DFT results

Calculations on Al3Li4Ge3O12Br [No. 218] with DFT (r2SCAN) yield a vibrational entropy (50 K) of 30 J/(mol K), a vibrational entropy (100 K) of 99 J/(mol K), a vibrational entropy (200 K) of 258 J/(mol K), a vibrational entropy (298 K) of 400 J/(mol K), a vibrational entropy (600 K) of 724 J/(mol K) and a vibrational entropy (1000 K) of 998 J/(mol K).

Calculations on Ag6RuF12 [R-3] with DFT (r2SCAN) yield a vibrational entropy (50 K) of 112 J/(mol K), a vibrational entropy (100 K) of 266 J/(mol K), a vibrational entropy (200 K) of 500 J/(mol K), a vibrational entropy (298 K) of 663 J/(mol K), a vibrational entropy (600 K) of 975 J/(mol K) and a vibrational entropy (1000 K) of 1212 J/(mol K).

With r2SCAN+rVV10, we obtain for Ag2CaF6 [No. 2] a vibrational entropy (50 K) of 20.7 J/(mol K), a vibrational entropy (100 K) of 69.3 J/(mol K), a vibrational entropy (200 K) of 167.4 J/(mol K), a vibrational entropy (298 K) of 242.1 J/(mol K), a vibrational entropy (600 K) of 388.8 J/(mol K) and a vibrational entropy (1000 K) of 501.3 J/(mol K).

With DFT (r2SCAN), we obtain for SnCoMnTi [No. 216] a vibrational entropy (50 K) of 16.4 J/(mol K), a vibrational entropy (100 K) of 49.2 J/(mol K), a vibrational entropy (200 K) of 103.6 J/(mol K), a vibrational entropy (298 K) of 140.4 J/(mol K), a vibrational entropy (600 K) of 208.0 J/(mol K) and a vibrational entropy (1000 K) of 258.8 J/(mol K).